{"compound": "KPrS2", "space_group": "R-3m", "method": "MS0", "unit cell volume (hexagonal axes, Z = 3) [Å³]": 336.4, "volume per atom [Å³]": 28.04}
{"compound": "Sc2Se", "space_group": "P63/mmc", "method": "PET-OMat-S (machine-learned potential)", "unit cell volume (Z = 2) [Å³]": 136.8}
{"compound": "LiCu3TiS4", "space_group": "P-43m", "method": "LAK", "cell volume [Å³]": 171.9, "number of formula units Z": 1, "volume per atom [Å³]": 19.10}
{"compound": "SnSiGe2", "space_group": "P3m1", "method": "GFN1-xTB (tight binding)", "cell volume V [Å³]": 204.1, "number of formula units Z": 2}